First-principles data

r2SCAN gives Ti6CN3 in P21/m a ρ_calc of 5.09 g cm⁻³, an energy above the lowest-energy combination of other phases of 108 meV/atom, a cohesive energy Ec of 6.40 eV per atom and a DOS at the Fermi level of 0.40 per eV per atom.
r2SCAN+rVV10 predicts that Rb2Mg3GeP4 in C222 has a ρ_calc of 2.91 g cm⁻³, an energy above the lowest-energy combination of other phases of 19 meV/atom and a cohesive energy Ec of 3.19 eV per atom.
r2SCAN+rVV10 gives Ag3HfTe4 in P-43m a ρ_calc of 6.65 g cm⁻³, an energy above the lowest-energy combination of other phases of 93 meV/atom, a cohesive energy Ec of 3.60 eV per atom and a DOS at the Fermi level of 0.96 per eV per atom.
r2SCAN predicts that Mn2GaB2 in Cmmm has a ρ_calc of 6.69 g cm⁻³, an energy above the lowest-energy combination of other phases of 88 meV/atom, a cohesive energy Ec of 4.61 eV per atom and a DOS at the Fermi level of 0.29 per eV per atom.
r2SCAN+U predicts that La2Mg36O39 in P-4m2 has a ρ_calc of 3.84 g cm⁻³ and an energy above the lowest-energy combination of other phases of 38 meV/atom.
r2SCAN gives Ni3Cu2Ga in P4/mmm a ρ_calc of 9.24 g cm⁻³, an energy above the lowest-energy combination of other phases of 45 meV/atom, a cohesive energy Ec of 4.24 eV per atom and a DOS at the Fermi level of 0.57 per eV per atom.
r2SCAN predicts that Ti3Pt2C2 in P-3m1 has a ρ_calc of 10.47 g cm⁻³, an energy above the lowest-energy combination of other phases of 149 meV/atom, a cohesive energy Ec of 6.64 eV per atom and a DOS at the Fermi level of 0.39 per eV per atom.
r2SCAN gives Lu3NbN4 in Cmmm a ρ_calc of 11.30 g cm⁻³, an average distance from each atom to its closest neighbor of 2.280 Å, a cell length a of 6.574 Å, a b of 9.240 Å, a cell length c of 3.260 Å and an average Lu-site bond length (6 nearest neighbors) of 2.332 Å.